Calculated properties

ZrCaN2 in R-3m was studied in AFQMC on cohesion (with the RPA's size correction), where its AFQMC cohesive energy equals 6.176 eV per atom and its correlation share of E_coh equals 41 %.

GaNaRb2F6 in Fm-3m was studied in AFQMC on cohesion (with the RPA's size correction), where its AFQMC cohesive energy equals 4.174 eV per atom and its correlation share of E_coh equals 29 %.